Computed values

Calculations on PdCu3(100) on Sb2Te3(0001) with r2SCAN+rVV10 (remark: this method failed a lab check: work of separation) yield an ideal work of separation of 1.44 J m-2. With r²SCAN, we obtain for tetragonal NbRu2Zn (P4/mmm) a reflection dip wavelength λ_dip of 440 nm and a reflectance at the dip of 61 %.